crystal	symmetry	case	method	remark	result	lab value
CaLaS2	P4/mmm	-	r2SCAN	-	density 4.120 g/cm³; mean distance to the nearest neighbour 2.901 Å; lattice constant a 4.102 Å; lattice constant c 5.822 Å; mean distance from the La site to its 6 nearest neighbours 2.904 Å	-
Cs2Ga2AsPO	Cm	-	OFR2	-	energy of mixing from Cs2Ga2As2O and Cs2Ga2P2O in the C2/m structure 2.838 meV/atom	-
Zn4V2O9	P21	Cl dopant on an O site, site 2a at 0.01 0.18 0.08	r2SCAN with HSE06 band edges	further charges may be stable	zero phonon line (hole capture at charge 0) 2.85 eV; relaxation energy (hole capture at charge 0) 0.94 eV; mean phonon energy (hole capture at charge 0) 73 meV; lower bound on the Huang Rhys factor (hole capture at charge 0) 12.9; classical barrier to nonradiative capture (hole capture at charge 0) 0.97 eV; emission peak if radiative (hole capture at charge 0) 1.91 eV	-
(210) MnP-type RuAs surface	-	-	r2SCAN	-	work function 4.94 eV	-
Cs3Pb2CeSe6	C2/m	-	r2SCAN+rVV10	-	nearest neighbours (Ce–Se) 2.87 Å; nearest neighbours (Pb–Se) 3.02 Å; nearest neighbours (Cs–Se) 3.55 Å	-
wurtzite-derived orthorhombic ZnSnN2	Pna21	-	r2SCAN	signs depend on the cell's orientation	piezoelectric stress coefficient (e15) -0.35 C/m²; piezoelectric stress coefficient (e24) -0.32 C/m²; piezoelectric stress coefficient (e31) -0.47 C/m²; piezoelectric stress coefficient (e32) -0.50 C/m²; piezoelectric stress coefficient (e33) 0.94 C/m²	-
PbSe	P63/mmc	-	r2SCAN+rVV10	-	electron mass (in the ab plane) 0.21 m_e; electron mass (along c) 0.090 m_e	PbSe (Fm-3m): electron mass 0.07 m_e (300 K), electron mass 0.3 m_e (density-of-states)
(010) AgCuNiSn surface	P21/m	6.5 Å film	HSE06	-	theoretical band gap 0.00 eV	-
Pa2OBr8	Immm	-	r2SCAN+rVV10	-	electrons per atom (filled shells, Pa 6d) 1.9; band centre from the valence band top (filled shells, Pa 6d) -2.49 eV; electrons per atom (filled shells, Pa 5f) 1.6; band centre from the valence band top (filled shells, Pa 5f) -1.28 eV; electrons per atom (filled shells, O 2p) 4.4; band centre from the valence band top (filled shells, O 2p) -3.66 eV	-
C17H12BrN3O6	P-1	-	r2SCAN+rVV10	-	field gradient Vzz (Br) 73.9 ×10²¹ V/m²; field gradient's asymmetry (Br) 0.14; quadrupole coupling size (Br) 552 MHz; highest NQR line (Br) 277 MHz	-
SrRhZn2	Cmcm	-	r2SCAN	-	bulk modulus 52 GPa	-
La4NiSe3	P2/c	-	r2SCAN+rVV10	-	energy of formation -1.73 eV/atom	-
ScP3O9	Cc	-	HSE06	-	theoretical least direct gap 7.41 eV	-
CrV2CN2	Fmmm	-	HSE06	-	density of states within about 0.4 eV of the Fermi level 0.205 states/eV per atom; spin polarisation near the Fermi level 11.03 %; largest spin moment on one atom 2.077 μB	-
Ca3AsCl3	Pm-3m	at 300 K	r2SCAN+rVV10	-	median free path (heat carriers) 17 nm; median speed (heat carriers) 2.7 km/s; median lifetime (heat carriers) 6.7 ps	-
FeN2F2	C2/m	-	r2SCAN+rVV10	-	energy above hull 87 meV/atom; cohesive energy 4.62 eV/atom; density 2.86 g/cm³	-